Calculated properties

rhombohedral PbZrO₃ [R3c] by PBEsol, for one domain at 0 K → size of the longitudinal piezoelectric coefficient d along c 21.3 pC/N